| crystal | space group | theory | result |
|---|---|---|---|
| Sr2Sb2O2S3 | C2 | r²SCAN | density 4.52 g/cm³; energy above competing phases 1 meV/atom; cohesive energy 4.29 eV/atom |
| Zr2NiP2 | P63/mmc | r²SCAN | density 6.27 g/cm³; energy above competing phases -45 meV/atom; cohesive energy 5.98 eV/atom; states at Fermi level 0.15 per eV per atom |